{"formula": "RbTbIn₂I₆", "sg": "R3, rhombohedral", "xc": "r2SCAN+rVV10", "hole eff. mass (ab plane) [m_e]": 0.73, "hole effective mass along c [m_e]": 1.4}
{"formula": "Cs₂Zn₂Si₈O₁₉", "sg": "C2, monoclinic", "xc": "r2SCAN", "b-axis hole mass mh,b [m_e]": 3.7, "a-axis hole effective mass [m_e]": 15}